Simulation summary

r²SCAN+rVV10 shifted to the HSE06 gap run on C32H32N2O3 (C2) finished: refractive index n (λ → ∞) = 1.80, electronic contribution to the dielectric constant = 3.25, refractive index at a wavelength of 589 nm = 1.86, long-wavelength birefringence = 0.085, birefringence at 589 nm = 0.100, Abbe coefficient = 20
r²SCAN shifted to the HSE06 gap run on trigonal Li5AtCl4 (P3m1, trigonal) finished: refractive index n (λ → ∞) = 1.70, electronic contribution to the dielectric constant = 2.88, refractive index at a wavelength of 589 nm = 1.73, long-wavelength birefringence = 0.004, birefringence at 589 nm = 0.003, Abbe coefficient = 32
r²SCAN+rVV10 shifted to the HSE06 gap run on rhombohedral TiP2S6 (R3, rhombohedral) finished: refractive index n (λ → ∞) = 2.74, electronic contribution to the dielectric constant = 7.53, refractive index at a wavelength of 589 nm = 3.39, long-wavelength birefringence = 0.309, birefringence at 589 nm = 0.500, direct absorption onset at α = 1 μm⁻¹ = 2.21 eV
r²SCAN+rVV10 shifted to the HSE06 gap run on cubic Rb2S finished: refractive index n (λ → ∞) = 1.78, electronic contribution to the dielectric constant = 3.16, refractive index at a wavelength of 589 nm = 1.85, Abbe coefficient = 13, direct absorption onset at α = 1 μm⁻¹ = 3.39 eV, theoretical energy difference ΔE (absorption onset minus band gap) = 0.41 eV
r²SCAN+U+rVV10 shifted to the HSE06 gap run on monoclinic Ni2(TeO3)Cl2 (P21/m, monoclinic) finished: refractive index n (λ → ∞) = 2.02, electronic contribution to the dielectric constant = 4.07, refractive index at a wavelength of 589 nm = 2.08, long-wavelength birefringence = 0.142, birefringence at 589 nm = 0.164, Abbe coefficient = 25
r²SCAN+rVV10 shifted to the HSE06 gap run on orthorhombic KBi(C2O4)2·5H2O (Fdd2, orthorhombic) finished: refractive index n (λ → ∞) = 1.64, electronic contribution to the dielectric constant = 2.70, refractive index at a wavelength of 589 nm = 1.67, long-wavelength birefringence = 0.039, birefringence at 589 nm = 0.048, Abbe coefficient = 39
r²SCAN+rVV10 shifted to the HSE06 gap run on monoclinic Sn2OF2 (P21/m, monoclinic) finished: refractive index n (λ → ∞) = 2.16, electronic contribution to the dielectric constant = 4.67, refractive index at a wavelength of 589 nm = 2.29, long-wavelength birefringence = 0.169, birefringence at 589 nm = 0.230, direct absorption onset at α = 1 μm⁻¹ = 3.52 eV
r²SCAN+rVV10 shifted to the HSE06 gap run on monoclinic Tl3La2AcS6 (C2/m, monoclinic) finished: refractive index n (λ → ∞) = 2.49, electronic contribution to the dielectric constant = 6.20, refractive index at a wavelength of 589 nm = 2.65, long-wavelength birefringence = 0.003, birefringence at 589 nm = 0.002, Abbe coefficient = 12
r²SCAN+rVV10 shifted to the HSE06 gap run on cubic Fr2RbPuCl6 (Fm-3m, cubic) finished: refractive index n (λ → ∞) = 1.58, electronic contribution to the dielectric constant = 2.50, refractive index at a wavelength of 589 nm = 1.60, Abbe coefficient = 58, direct absorption onset at α = 1 μm⁻¹ = 5.87 eV, theoretical energy difference ΔE (absorption onset minus band gap) = 2.10 eV
r²SCAN+rVV10 shifted to the HSE06 gap run on KLiNpCl5 (C2/c) finished: refractive index n (λ → ∞) = 1.64, electronic contribution to the dielectric constant = 2.70, refractive index at a wavelength of 589 nm = 1.66, long-wavelength birefringence = 0.019, birefringence at 589 nm = 0.021, Abbe coefficient = 39
r²SCAN shifted to the HSE06 gap run on Cs4PtTe (P4/mmm) finished: refractive index n (λ → ∞) = 2.06, electronic contribution to the dielectric constant = 4.26, refractive index at a wavelength of 589 nm = 2.27, long-wavelength birefringence = 0.001, birefringence at 589 nm = 0.018, direct absorption onset at α = 1 μm⁻¹ = 2.45 eV
r²SCAN+U shifted to the HSE06 gap run on monoclinic Fe4OF7 (P21, monoclinic) finished: refractive index n (λ → ∞) = 1.70, electronic contribution to the dielectric constant = 2.89, refractive index at a wavelength of 589 nm = 1.76, long-wavelength birefringence = 0.140, birefringence at 589 nm = 0.230, direct absorption onset at α = 1 μm⁻¹ = 2.16 eV
r²SCAN+rVV10 shifted to the HSE06 gap run on CsAu2PSe4 (I222) finished: refractive index n (λ → ∞) = 2.47, electronic contribution to the dielectric constant = 6.09, refractive index at a wavelength of 589 nm = 2.70, long-wavelength birefringence = 0.229, birefringence at 589 nm = 0.249, direct absorption onset at α = 1 μm⁻¹ = 2.45 eV
r²SCAN+U shifted to the HSE06 gap run on triclinic Ba2NdMoO6 (P-1, triclinic) finished: refractive index n (λ → ∞) = 2.20, electronic contribution to the dielectric constant = 4.82, refractive index at a wavelength of 589 nm = 2.28, long-wavelength birefringence = 0.055, birefringence at 589 nm = 0.068, direct absorption onset at α = 1 μm⁻¹ = 3.08 eV
r²SCAN+rVV10 shifted to the HSE06 gap run on monoclinic C14H9ClN2 (P21, monoclinic) finished: refractive index n (λ → ∞) = 1.97, electronic contribution to the dielectric constant = 3.89, refractive index at a wavelength of 589 nm = 2.11, long-wavelength birefringence = 0.077, birefringence at 589 nm = 0.155, Abbe coefficient = 8.1
r²SCAN+rVV10 shifted to the HSE06 gap run on trigonal PrAl3Br12 (P3121, trigonal) finished: refractive index n (λ → ∞) = 1.76, electronic contribution to the dielectric constant = 3.11, refractive index at a wavelength of 589 nm = 1.80, long-wavelength birefringence = 0.001, birefringence at 589 nm = 0.002, Abbe coefficient = 32
r²SCAN+rVV10 shifted to the HSE06 gap run on monoclinic Rb2SrUTe4 (P2/m, monoclinic) finished: refractive index n (λ → ∞) = 2.30, electronic contribution to the dielectric constant = 5.27, refractive index at a wavelength of 589 nm = 2.54, long-wavelength birefringence = 0.153, birefringence at 589 nm = 0.267, direct absorption onset at α = 1 μm⁻¹ = 2.10 eV
r²SCAN+rVV10 shifted to the HSE06 gap run on K2PaBr2Cl4 (I4/mmm) finished: refractive index n (λ → ∞) = 1.69, electronic contribution to the dielectric constant = 2.85, refractive index at a wavelength of 589 nm = 1.71, long-wavelength birefringence = 0.018, birefringence at 589 nm = 0.020, Abbe coefficient = 43
r²SCAN shifted to the HSE06 gap with spin–orbit coupling run on rhombohedral RbBiSeS (R3m, rhombohedral) finished: refractive index n (λ → ∞) = 2.97, electronic contribution to the dielectric constant = 8.83, refractive index at a wavelength of 589 nm = 3.85, long-wavelength birefringence = 0.317, birefringence at 589 nm = 0.924, direct absorption onset at α = 1 μm⁻¹ = 1.74 eV
r²SCAN shifted to the HSE06 gap run on orthorhombic RbNa2PdO2 (Pnnm, orthorhombic) finished: refractive index n (λ → ∞) = 1.95, electronic contribution to the dielectric constant = 3.82, refractive index at a wavelength of 589 nm = 2.00, long-wavelength birefringence = 0.142, birefringence at 589 nm = 0.105, direct absorption onset at α = 1 μm⁻¹ = 1.88 eV
r²SCAN+rVV10 shifted to the HSE06 gap run on tetragonal Na2AgAsSe4 (I-4, tetragonal) finished: refractive index n (λ → ∞) = 2.60, electronic contribution to the dielectric constant = 6.75, refractive index at a wavelength of 589 nm = 3.45, long-wavelength birefringence = 0.224, birefringence at 589 nm = 0.734, direct absorption onset at α = 1 μm⁻¹ = 1.42 eV
r²SCAN+rVV10 shifted to the HSE06 gap run on C10H9Cl2NO3 (P-1) finished: refractive index n (λ → ∞) = 1.80, electronic contribution to the dielectric constant = 3.23, refractive index at a wavelength of 589 nm = 1.86, long-wavelength birefringence = 0.325, birefringence at 589 nm = 0.371, Abbe coefficient = 14
r²SCAN+rVV10 shifted to the HSE06 gap run on trigonal GaGeAsS (P3m1, trigonal) finished: refractive index n (λ → ∞) = 2.95, electronic contribution to the dielectric constant = 8.70, refractive index at a wavelength of 589 nm = 3.31, long-wavelength birefringence = 0.125, birefringence at 589 nm = 0.166, direct absorption onset at α = 1 μm⁻¹ = 1.67 eV
r²SCAN shifted to the HSE06 gap run on Tl4Mg3SnF12 (Im-3m) finished: refractive index n (λ → ∞) = 1.82, electronic contribution to the dielectric constant = 3.32, refractive index at a wavelength of 589 nm = 1.87, Abbe coefficient = 24, direct absorption onset at α = 1 μm⁻¹ = 4.44 eV, theoretical energy difference ΔE (absorption onset minus band gap) = 0.14 eV
r²SCAN+rVV10 shifted to the HSE06 gap run on PbIF (P4/nmm) finished: refractive index n (λ → ∞) = 2.34, electronic contribution to the dielectric constant = 5.49, refractive index at a wavelength of 589 nm = 2.47, long-wavelength birefringence = 0.263, birefringence at 589 nm = 0.323, direct absorption onset at α = 1 μm⁻¹ = 3.62 eV
r²SCAN shifted to the HSE06 gap run on triclinic Cu3TaNbO8 (P1, triclinic) finished: refractive index n (λ → ∞) = 2.14, electronic contribution to the dielectric constant = 4.58, refractive index at a wavelength of 589 nm = 2.21, long-wavelength birefringence = 0.203, birefringence at 589 nm = 0.234, Abbe coefficient = 21
r²SCAN+rVV10 shifted to the HSE06 gap run on SrSnTe2 (P4/mmm) finished: refractive index n (λ → ∞) = 4.22, electronic contribution to the dielectric constant = 17.8, refractive index at a wavelength of 589 nm = 3.78, long-wavelength birefringence = 0.241, birefringence at 589 nm = 1.019, direct absorption onset at α = 1 μm⁻¹ = 0.85 eV
r²SCAN+rVV10 shifted to the HSE06 gap run on orthorhombic CsScNpSe5 (Cmcm, orthorhombic) finished: refractive index n (λ → ∞) = 2.61, electronic contribution to the dielectric constant = 6.80, refractive index at a wavelength of 589 nm = 2.96, long-wavelength birefringence = 0.225, birefringence at 589 nm = 0.357, direct absorption onset at α = 1 μm⁻¹ = 1.54 eV
r²SCAN+rVV10 shifted to the HSE06 gap run on Ba2ZnSnS5 (Cmc21) finished: refractive index n (λ → ∞) = 2.41, electronic contribution to the dielectric constant = 5.80, refractive index at a wavelength of 589 nm = 2.58, long-wavelength birefringence = 0.076, birefringence at 589 nm = 0.118, direct absorption onset at α = 1 μm⁻¹ = 1.83 eV
r²SCAN+rVV10 shifted to the HSE06 gap run on orthorhombic FeGeOTe (Pbcm, orthorhombic) finished: refractive index n (λ → ∞) = 4.90, electronic contribution to the dielectric constant = 24.0, refractive index at a wavelength of 589 nm = 5.57, long-wavelength birefringence = 2.644, birefringence at 589 nm = 3.263, direct absorption onset at α = 1 μm⁻¹ = 0.90 eV
r²SCAN+rVV10 shifted to the HSE06 gap run on monoclinic Rb3ZrS3 (C2/m, monoclinic) finished: refractive index n (λ → ∞) = 2.21, electronic contribution to the dielectric constant = 4.87, refractive index at a wavelength of 589 nm = 2.07, long-wavelength birefringence = 0.496, birefringence at 589 nm = 0.732, direct absorption onset at α = 1 μm⁻¹ = 1.08 eV
r²SCAN shifted to the HSE06 gap run on trigonal TlRuTeO6 (P312, trigonal) finished: refractive index n (λ → ∞) = 2.36, electronic contribution to the dielectric constant = 5.55, refractive index at a wavelength of 589 nm = 2.75, long-wavelength birefringence = 0.163, birefringence at 589 nm = 0.213, direct absorption onset at α = 1 μm⁻¹ = 1.60 eV